Simulation summary

Calculations on DyWB4 (Pbam, #55) with r2SCAN yield a mean Dy on-site force constant of 207 N/m, a mean W on-site force constant of 428 N/m and a mean B on-site force constant of 255 N/m.
Calculations on high-temperature clinoenstatite (MgSiO3) (C2/c, #15) with r2SCAN yield a mean Mg on-site force constant of 173 N/m, a mean Si on-site force constant of 757 N/m and a mean O on-site force constant of 340 N/m.